First-principles data

tetragonal Al$_2$Se$_2$Te (space group I4$_1$md), vacant Se site / r²SCAN+rVV10 with HSE06 band edges / (2+/0) level relative to the valence band maximum 0.87 eV / (2+/0) level's depth below the conduction band minimum 2.41 eV / acceptor ionization energy (0/-) 2.02 eV / (0/-) level's depth below the conduction band minimum 1.26 eV / (-/2-) level relative to the valence band maximum 2.60 eV / (-/2-) level's depth below the conduction band minimum 0.68 eV
tetragonal Al$_2$MoPt$_9$ (space group P4/mmm) / r²SCAN + SOC / magnetocrystalline anisotropy energy per unit volume 0.41 MJ/m³ / magnetocrystalline anisotropy (MCA) 0.46 meV per magnetic atom
Bi_(Ge,Si) at the C49-TiSi$_2$(010)/Si$_{0.5}$Ge$_{0.5}$(001) interface, 0.81×10¹⁴ per cm² / r2SCAN meta-GGA (remark: the reference site may not be converged; an idealized interface; this method failed its lab check) / E(solute at interface) − E(solute in bulk Si$_{0.5}$Ge$_{0.5}$) -1.07 eV / interface segregation energy relative to bulk C49-TiSi$_2$ -2.59 eV
trigonal AsO$_6$PbPt (space group P312), neutral H interstitial defect, 27-atom cell, from the pure elements / r2SCAN meta-GGA / E$_f$ -1.24 eV
hexagonal C$_2$IrW$_3$ (space group P$\bar{6}$m2) / r2SCAN meta-GGA / current spin polarization P (majority minus minority) 0.00 % / lowest plasma frequency ω$_p$ along any direction 1.94 eV / plasma frequency maximized over polarization directions 4.80 eV / resistivity–mean free path product 17.6 10⁻¹⁶ Ω m² / resistivity–mean free path product along the most favorable axis 13.2 10⁻¹⁶ Ω m² / ρ$_{0λ}$ along the worst transport axis 53.0 10⁻¹⁶ Ω m²
tetragonal Br$_4$FeLiRb (space group I$\bar{4}$) / r²SCAN+U+rVV10 / nearest-neighbour bond length d(Fe–Br) 2.48 Å / nearest-neighbour bond length d(Li–Br) 2.49 Å / nearest-neighbour bond length d(Rb–Br) 3.35 Å
LaGeF7 (space group P21/c) / r2SCAN meta-GGA / electric field gradient V$_{zz}$ at La -10.4 ×10²¹ V/m² / electric field gradient asymmetry η at the lanthanum nucleus 0.81 / magnitude of the La quadrupole coupling constant 52.0 MHz / position of the highest-frequency peak in the lanthanum NQR spectrum 10.4 MHz / electric field gradient V$_{zz}$ at Ge -0.43 ×10²¹ V/m² / electric field gradient asymmetry η at the germanium nucleus 0.92
orthorhombic Bi$_{12}$FeO$_{20}$ (space group I222) / r²SCAN+U / nearest-neighbour bond length d(Fe–O) 1.80 Å / nearest-neighbour bond length d(Bi–O) 2.07 Å
tetragonal strontium acetylide / r²SCAN+D3 / length of lattice vector a 4.079 Å / lattice parameter c 6.786 Å; vs observed: a = 4.121, c = 6.755 Å (tetragonal, CaC2 type)
YScSe2 (space group R-3m) / r2SCAN meta-GGA / hyperbolic window width 0.00 eV / mean imaginary part of the interband dielectric function from 800 to 2500 nm 4.3
orthorhombic NaTaO3 (space group Pnma) / r2SCAN meta-GGA / average Bader volume of Na 8.0 Å3 / average Bader volume of Ta 8.9 Å3 / average Bader volume of O 13.9 Å3
celsian-type Al$_2$BaGe$_2$O$_8$, vacant O site, site 8f at 0.05 0.12 0.99 / HSE06 hybrid DFT (remark: further charges may be stable) / (2+/0) level relative to the valence band maximum 2.59 eV / (2+/0) level's depth below the conduction band minimum 3.33 eV
Ba3Sc4O9 (space group R-3m), Sc vacancy, site 6c at 0 0 0.28 / r²SCAN with HSE06 band edges (remark: further charges may be stable) / (3+/2+) level relative to the valence band maximum 0.14 eV / (3+/2+) level's depth below the conduction band minimum 4.81 eV / (2+/+) level relative to the valence band maximum 0.59 eV / (2+/+) level's depth below the conduction band minimum 4.36 eV / (+/3-) level relative to the valence band maximum 1.26 eV / (+/3-) level's depth below the conduction band minimum 3.70 eV
tetragonal AgIn$_4$Ni (space group P4/mmm), at 1.5 GPa / BLYP / average volume per atom 24.3 Å³/atom
triclinic Cl$_4$Cs$_2$F$_2$U (space group P$\bar{1}$) / r²SCAN+U / energy above hull (E$_{hull}$) 10 meV per atom / calculated density 4.14 g cm⁻³
monoclinic Ag$_2$Ba$_2$S$_2$Se (space group C2/m) / vdW-DF-cx / average volume per atom 27.4 Å³/atom
tetragonal Cd$_2$SSe$_3$Zn$_2$ (space group P$\bar{4}$2$_1$m), on the lattice of Mg2Zn2SSe3 / GGA-PBEsol / 50th-percentile optical transition energy 5.258 eV
monoclinic C$_8$H$_8$B$_2$F$_4$ (space group P2$_1$/c) / HSE06 hybrid DFT / theoretical E$_g$^dir 3.90 eV / theoretical E$_g$ (with SOC) 3.90 eV
β-zirconium(II) iodide, mobile holes (h⁺) / r²SCAN + SOC (remark: The undoped crystal's own electrons and holes change the coefficient by 10 μV/K or more up to 10¹⁸ per cm³ at 300 K, up to 10²⁰ at 600 K and up to 10²⁰ at 900 K, and the second set's often at heavier doping and lower temperature too. Those values, of which some even have their sign reversed, hang on the gap, and on giving electrons and holes the same relaxation time. r2SCAN usually makes a gap too narrow. HSE06 gives these bands a gap of 0.65 eV) / thermopower at 600 K for a doping level of 1e+18 cm⁻³ -12 uV/K / thermopower at 600 K for a doping level of 1e+19 cm⁻³ 85 uV/K / thermopower at 600 K for a doping level of 1e+20 cm⁻³ 218 uV/K / thermopower at 600 K for a doping level of 1e+21 cm⁻³ 91 uV/K
AlIn2As3 (space group P6322) / PET-OMAD-S (machine-learned potential) / formation enthalpy -0.05 eV/atom
tetragonal YSi$_2$(001) grown on orthorhombic NiSb$_2$(101) / r²SCAN+rVV10 / work per unit area to separate the interface into two free surfaces 1.31 J/m² / d$_{min}$ (film–substrate) 2.20 Å / work function difference (YSi$_2$ minus NiSb$_2$) -0.162 eV
rhombohedral B$_2$Fe$_7$Sc$_3$ (space group R$\bar{3}$m) / r2SCAN meta-GGA / volume-normalized absorption cross section of a small nanosphere in water (400–700 nm) 15 μm²/μm³ / volume-normalized absorption cross section of a small nanosphere in water (700–1350 nm) 4.2 μm²/μm³
La2In3 (space group P4/mbm) / r2SCAN meta-GGA / L* (CIELAB colour) 79 / CIELAB red-green coordinate a* 2 / color parameter b* 1 / CIELAB chroma C* 2
rhombohedral MgSe$_2$ (space group R$\bar{3}$m) / HSE06 hybrid DFT / theoretical E$_g$ 0.73 eV
rhombohedral Ba$_3$CeS$_6$V (space group R$\bar{3}$c) / r²SCAN+rVV10 / energy above hull (E$_{hull}$) 0.0 meV per atom / atomisation energy per atom 5.36 eV/atom / calculated density 4.65 g cm⁻³
tetragonal La$_2$Si$_3$Zn$_5$ (space group P4mm) / r2SCAN meta-GGA / occupation n_5d per La atom 2.6 / lanthanum 5d band centre (filled states only, Fermi level at zero) -3.03 eV / occupation n_4f per La atom 0.2 / lanthanum 4f band centre (filled states only, Fermi level at zero) -2.00 eV / occupation n_3d per Zn atom 9.9 / zinc 3d band centre (filled states only, Fermi level at zero) -8.03 eV
WFeSi2 (space group P21) / r2SCAN meta-GGA / magnetic moment 0.00 μB/atom
tetragonal Cd$_2$MgSe$_4$Zn (space group I$\bar{4}$) / r²SCAN+rVV10 / average Bader volume of Mg 6.8 Å3 / average Bader volume of Cd 21.9 Å3 / average Bader volume of Zn 14.8 Å3 / average Bader volume of Se 36.0 Å3
trigonal Cl$_7$PoTi$_3$ (space group P3m1) / r²SCAN+U+rVV10 / average volume per atom 26.4 Å³/atom
trigonal C$_2$Mo$_3$N$_2$Ta (space group P3m1) / r2SCAN meta-GGA / average volume per atom 10.4 Å³/atom
cubic TiIr$_3$(100) grown on cubic Ti$_3$AlN(100) / r²SCAN+rVV10 / work per unit area to separate the interface into two free surfaces 5.18 J/m² / d$_{min}$ (film–substrate) 2.45 Å / work function difference (TiIr$_3$ minus Ti$_3$AlN) 0.980 eV
orthorhombic AtCl$_2$Li$_3$ (space group Imm2) / optB88-vdW / formation enthalpy -1.79 eV/atom